HfNbN in P4/nmm by DFT (PBEsol) → cell volume per atom 13.8 Å^3/atom
LaGeSi in No. 109 by DFT (r2SCAN) → cell volume per atom 23.0 Å^3/atom